First-principles data

- Ca2AuNi2 (Immm), cell parameters taken from Ca2RhNi2: HSE06 density of states within about 0.2 eV of the Fermi level 0.365 states/eV per atom
- Bi2O2Te (I4/mmm), (001) plane strained biaxially by +0.8%: TPSS density of states within about 0.2 eV of the Fermi level 0.056 states/eV per atom, energy relative to the unstrained cell 1.284 meV/atom, mean in-plane stress, positive in tension 1.317 GPa
- In4NAs3 (P3m1), at 4.5 GPa: TM density of states within about 0.2 eV of the Fermi level 0.094 states/eV per atom
- MgLa2Al (110) (Fm-3m), thickness t = 8.1 Å: PBEsol (remark: doubtful) density of states within about 0.2 eV of the Fermi level 0.986 states/eV per atom